First-principles data

* Sn2PbSi5 (P-42m): HISS volume of the unit cell 201.9 Å³, number of atoms in the cell 8
* PdNiAuIn (P-1): PBEsol unit-cell volume (4 atoms) 61.03 Å³
* LaNi2PN (Cmcm): SOGGA11 conventional cell volume (20 atoms) 281.3 Å³
* Rb2KCo2F7 (Imm2): r²SCAN+U volume of the unit cell 367.4 Å³, number of atoms in the cell 24, volume per atom 15.31 Å³